Calculated properties

| Crystal | Symmetry | Method | 400–700 nm absorption cross section per volume of a sphere in water in the small-particle limit [μm²/μm³] | 700–1350 nm absorption cross section per volume of a sphere in water in the small-particle limit [μm²/μm³] |
|---|---|---|---|---|
| SnGaZr₆ | Pm3̄, #200 | r²SCAN | 17 | 4.5 |
| Ga₃ZnAg₄ | Immm, #71 | r²SCAN | 8.5 | 2.1 |